Simulation summary

Compound; Symmetry; Method; Result
TiAu₄Al₃; No. 123; r2SCAN+SOC; "cell volume 129.2 Å³; number of atoms in the cell 8"
Cu₂ZnVS₄; No. 121; DFT (r2SCAN); "cell volume 294.9 Å³; number of atoms in the cell 16"
W₂GeSi; No. 187; DFT (r2SCAN); "cell volume 61.32 Å³; number of formula units Z 1"
Ba₂SrFeO₆; No. 87; DFT (r2SCAN); "cell volume 299.2 Å³; number of formula units Z 2"
Co₆TaGeSi; No. 174; MACE-MPA-0 (machine-learned potential); cell volume (9 atoms) 105.9 Å³
W2IrRh3Al2; I4mm; DFT-PBEsol; "cell volume 221.3 Å³; number of atoms in the cell 16; volume per atom 13.83 Å³"
MgZn₇S₆Se₂; No. 156; PET-OMat-S (machine-learned potential); "cell volume 342.2 Å³; number of formula units Z 1"
Rb₃LiU₂Te₆; No. 12; r2SCAN+rVV10; "cell volume 889.4 Å³; number of formula units Z 2"
T′-La2PdO4; I4/mmm; vdW-DF-cx; "cell volume 202.8 Å³; number of formula units Z 2"
ordered AlSb₀.₇₅As₀.₂₅; No. 221; DFT (r2SCAN); cell volume (8 atoms) 178.0 Å³
ZnAsP; No. 24; AM05; cell volume (Z = 4) 233.3 Å³
CaI₃(SCN); No. 31; DFT (r2SCAN); "cell volume 445.8 Å³; number of formula units Z 2"
KBiHf₂O₆; No. 121; MACE-MPA-0 (machine-learned potential); "cell volume 275.6 Å³; number of formula units Z 2; volume per atom 13.78 Å³"
HfVO₄; No. 109; hybrid DFT (HSE06); "cell volume 267.8 Å³; number of formula units Z 4"
BiScO₃; No. 161; PET-MAD-S 1.6 (machine-learned potential); cell volume (hexagonal axes, Z = 6) 410.0 Å³
Cd₂Zn₃S₄Se; No. 160; PET-OMat-S (machine-learned potential); "cell volume (hexagonal axes) 694.4 Å³; number of formula units Z 3"
Ba₃Sr₂Ti₅O₁₅; No. 12; hybrid DFT (HSE06); "cell volume 613.5 Å³; number of formula units Z 2"
HfTaMoC₃; No. 12; DFT-PBE; "cell volume 271.9 Å³; number of formula units Z 4"
Mg₄Pd₃Au; No. 166; EAM (force field); cell volume (hexagonal axes, Z = 3) 437.6 Å³
BaSiTeO₆; No. 149; r2SCAN+rVV10; cell volume (9 atoms) 124.3 Å³
GeS; No. 113; DFT (r2SCAN); cell volume (8 atoms) 192.6 Å³
Ti3Si4; Cmcm; DFT (r2SCAN); cell volume (28 atoms) 409.6 Å³
UOsGa₃; No. 62; DFT (r2SCAN); cell volume (Z = 4) 377.2 Å³
GaAl₄P₂As₃; No. 119; PET-OMat-S (machine-learned potential); "cell volume 449.0 Å³; number of formula units Z 2"
HfS₂; No. 227; DFT (r2SCAN); "cell volume 1111 Å³; number of atoms in the cell 48"
Sn₅GeO₁₂; No. 47; r2SCAN+rVV10; "cell volume 416.9 Å³; number of formula units Z 2; volume per atom 11.58 Å³"
LiPr(CO3)2; C2/c; DFT (r2SCAN); "cell volume 442.8 Å³; number of formula units Z 4"
MoGe₂; No. 180; DFT-PBEsol; "cell volume 133.5 Å³; number of formula units Z 3"
Y₂Bi₁₂PtRuO₂₄; No. 1; DFT (r2SCAN); cell volume (Z = 1) 685.6 Å³
TiMoGe₂; No. 187; DFT (LDA); cell volume (4 atoms) 60.70 Å³
Fr₃BiO₄; No. 2; r2SCAN+rVV10; cell volume (16 atoms) 399.8 Å³
Mn₂Co₃NiAu₂N; No. 42; DFT (r2SCAN); "cell volume 443.1 Å³; number of atoms in the cell 36; volume per atom 12.31 Å³"